Calculated properties

HfVCN (space group R3m, rhombohedral)
functional: PET-OMat-S (machine-learned potential)
unit cell volume (hexagonal axes, 12 atoms): 126.6 Å³

HfSnS4 (space group Imma, orthorhombic)
functional: WC
unit cell volume (24 atoms): 549.7 Å³
volume per atom: 22.90 Å³

DyGd2Pt (space group Pnma, orthorhombic)
functional: PBE+U
unit cell volume (16 atoms): 455.8 Å³
volume per atom: 28.49 Å³

In3GaS4 (space group I422, tetragonal)
functional: GGA-PBEsol
unit cell volume: 368.7 Å³
number of formula units Z: 2